First-principles data

Calculations on a (101)-oriented surface of AgCd2AlSe4 (space group #121) with HSE06, as a correction to r2SCAN+rVV10 yield a surface ionization energy (HSE06) of 6.28 eV and a surface HSE06 electron affinity of 4.42 eV.